formula & symmetry & functional & remark & net magnetic moment per formula unit [μB] \\
\hline
FePt$_6$Au & P4/mmm, no. 123 & PBEsol & - & 4.34 \\
AlHTe & Fdd2, no. 43 & r²SCAN & - & 0.00 \\
HfTaMn$_2$ & P4/mmm, no. 123 & PBEsol & - & 0.37 \\
CoF3 & C2/c & HSE06 & - & 0.00 \\
MgIn$_2$Se$_2$S$_2$ & R-3m, no. 166 & r2SCAN+rVV10 & - & 0.00 \\
CoNi$_2$Ge & P4/mmm, no. 123 & vdW-DF-C09 & other calculations of this phase find no net moment & 0.90 \\
Cs2ThF6 & P-3 & PBEsol & - & 0.00 \\
Mn$_2$Te$_2$Se & C2/m, no. 12 & r2SCAN+rVV10 & - & 0.00 \\